DFT results

HSE06 hybrid DFT run on Ba2AgP2 (C2/m) finished: calculated direct band gap = 0.44 eV, calculated E_g (with SOC) = 0.45 eV, calculated smallest same-k valence-to-conduction gap with SOC = 0.45 eV
r2SCAN meta-GGA run on Ca₂AgAl (P2₁/m) finished: R at λ = 450 nm = 63 %, R at λ = 550 nm = 70 %, R at λ = 633 nm = 72 %, R at λ = 650 nm = 73 %